Simulation summary

MACE-MPA-0 (machine-learned potential) predicts that LaOSe [Cmce, No. 64] has a unit cell volume of 503.1 Å³ and a number of atoms in the cell of 24.

LDA predicts that SrMg2FeH8 [P-3m1] has a unit cell volume (12 atoms) of 107.3 Å³.

r2SCAN+D3(BJ) gives MoSSe$_7$W$_3$ [P3m1, No. 156] a unit cell volume of 242.1 Å³ and a number of atoms in the cell of 12.

GGA-PBEsol gives MoNi3 [P63/mmc] a unit cell volume of 91.71 Å³ and a number of atoms in the cell of 8.